DFT results

compound, space group, theory, "ħω_p,a [eV]", b-axis plasma frequency [eV], Drude plasma frequency for E ∥ c [eV], largest principal value of the plasma frequency tensor [eV]
Ba4Pd, I4/mmm, r²SCAN+rVV10, 1.83, 1.83, 2.37, 2.37